First-principles data

- Rb₂Zn₂AsSb in P6̄m2: HSE06 volume of the conventional unit cell 189.8 Å³, number of formula units Z 1, volume per atom 31.64 Å³
- Au₂Ag₃ in R3̄m: LDA conventional cell volume (hexagonal axes) 244.0 Å³, number of atoms in the cell 15, volume per atom 16.27 Å³
- Y₂W₃O₁₂ in R3̄c: r²SCAN unit cell volume (hexagonal axes) 2237 Å³, number of formula units Z 6
- L12 LuPt3 in Pm-3m: vdW-DF-cx unit cell volume (4 atoms) 65.60 Å³
- C₁₀H₁₀Br₂Cl₄CuN₂ in P1̄: r2SCAN+rVV10 unit cell volume (Z = 2) 783.6 Å³, volume per atom 13.51 Å³
- PtGa₈Ge₃Br₃₂ in C2/m: rev-vdW-DF2 unit cell volume 2810 Å³, number of formula units Z 2
- Tl₂PbAuBr₆ in P1̄: r2SCAN+rVV10 unit cell volume 333.8 Å³, number of atoms in the cell 10
- ZnPtAgGa in F4̄3m: MACE-MPA-0 (machine-learned potential) cell volume V 254.5 Å³, number of formula units Z 4